Q: What does HSE06 give for antifluorite magnesium germanide?
A: The cell volume V (12 atoms) is 260.0 Å³ and the volume per atom is 21.67 Å³.

Q: What does LDA give for HfZr3Se8 in C222?
A: The cell volume V is 586.0 Å³ and the number of formula units Z is 2.

Task: estimate the r2SCAN+rVV10 result for Tl4BaI6 in P4/mmm.
Answer: cell volume V (11 atoms) 434.8 Å³

Task: estimate the AM05 result for CsCl-type cobalt aluminide.
Answer: cell volume V (2 atoms) 22.55 Å³

Q: What does HSEsol give for LuPd3 in Pm-3m?
A: The cell volume V is 64.80 Å³, the number of formula units Z is 1 and the volume per atom is 16.20 Å³.

Q: What does r2SCAN+D4 give for BaSiTe3 in P-1?
A: The cell volume V (Z = 2) is 362.5 Å³.

Task: estimate the r²SCAN result for Cs2OsZnC6N6 in Fm-3m.
Answer: cell volume V (Z = 4) 1200 Å³

Task: estimate the r²SCAN result for Pb5S2Se2Te in R3m.
Answer: cell volume V (hexagonal axes) 878.8 Å³ and number of atoms in the cell 30